Simulation summary

tetragonal Al5RhZr (P4/mmm) was studied in PBEsol, where its volume of the conventional unit cell (Z = 1) equals 116.9 Å³. In4Al2B2Sb3As5 (C2) was studied in PET-OMAD-S+D3(BJ) (machine-learned potential), where its volume of the conventional unit cell (32 atoms) equals 765.4 Å³. rhombohedral HfBi2CaO6 (R3) was studied in WC, where its volume of the conventional unit cell (hexagonal axes, Z = 3) equals 440.1 Å³ and its volume per atom equals 14.67 Å³. orthorhombic Ta3N4 (Pnnm) was studied in r2SCAN, where its volume of the conventional unit cell (Z = 2) equals 160.7 Å³. Within PBE, EuCuBeSi2 (P4/nmm) is found to have a volume of the conventional unit cell of 157.9 Å³ and a number of formula units Z of 2. Within PET-OMat-S (machine-learned potential), cubic AlGaCuPt (F-43m) is found to have a volume of the conventional unit cell (Z = 4) of 228.0 Å³. LaLuCu2O2Te2 (P4mm) was studied in PBEsol, where its volume of the conventional unit cell (Z = 1) equals 148.4 Å³ and its volume per atom equals 18.55 Å³. Within r2SCAN, ScPd4CuGa2 (P4/mmm) is found to have a volume of the conventional unit cell of 118.3 Å³ and a number of formula units Z of 1. β-V2Cu2O7 was studied in MACE-MPA-0 (machine-learned potential) (remark: not the ground state), where its volume of the conventional unit cell equals 634.8 Å³ and its number of atoms in the cell equals 44. Within r2SCAN, trigonal Ca2K2Si2O7 (P-31m) is found to have a volume of the conventional unit cell of 174.7 Å³ and a number of atoms in the cell of 13. Within r2SCAN, Sr4Ta2O9 (P63/m) is found to have a volume of the conventional unit cell of 470.7 Å³ and a number of formula units Z of 2. Within r2SCAN, tetragonal Zn3Cu2O4 (I-42m) is found to have a volume of the conventional unit cell (18 atoms) of 218.5 Å³. Cu3CTe (Amm2) was studied in PET-OMat-S (machine-learned potential) (remark: doubtful), where its volume of the conventional unit cell equals 139.6 Å³ and its number of atoms in the cell equals 10. trigonal YCa2Te3 (P-3m1) was studied in r2SCAN, where its volume of the conventional unit cell equals 186.5 Å³ and its number of atoms in the cell equals 6. Within LDA, monoclinic ordered PbS0.8Se0.2 (C2/m) is found to have a volume of the conventional unit cell (20 atoms) of 499.9 Å³. Zn3GaBN4 (Cc) was studied in PBEsol, where its volume of the conventional unit cell (Z = 4) equals 444.1 Å³. Within PET-OMat-S (machine-learned potential), trigonal Pb2Ag5O6 (P-31m) is found to have a volume of the conventional unit cell of 205.9 Å³ and a number of atoms in the cell of 13. tetragonal Al4NiTiLi2 (P4/mmm) was studied in PBE, where its volume of the conventional unit cell (Z = 1) equals 115.4 Å³. Re2Al (I4/mmm) was studied in r2SCAN+D3, where its volume of the conventional unit cell (6 atoms) equals 84.24 Å³. InTe2 (P-3m1) was studied in HSE06, where its volume of the conventional unit cell equals 90.12 Å³ and its number of atoms in the cell equals 3. Within r2SCAN+U, Nd2ScCrO6 (P21/c) is found to have a volume of the conventional unit cell (Z = 2) of 245.2 Å³. monoclinic FeTaSi (P21/m) was studied in r2SCAN, where its volume of the conventional unit cell equals 244.8 Å³ and its number of atoms in the cell equals 18. Within PBEsol+D3(BJ), triclinic H3S2 (P1) is found to have a volume of the conventional unit cell (10 atoms) of 124.9 Å³ and a volume per atom of 12.49 Å³. tetragonal Y5PSe4 (I4/mmm) was studied in r2SCAN, where its volume of the conventional unit cell (20 atoms) equals 474.4 Å³.